Computed values

Crystal & Space group & Functional & Resistivity at 300 K [μΩ cm] \\
\hline
Na4Pd2O & C2/c & PBEsol & 27.9 \\
calcium nickel silicide (CaNi2Si) & P6_3/mmc, hexagonal & r2SCAN & 12.0 \\
tungsten vanadium carbide (W2VC3) & Cm, monoclinic & PBEsol & 25.3 \\
intermetallic HfPdGa & P-62c, hexagonal & PBEsol + spin-orbit coupling & 210.0 \\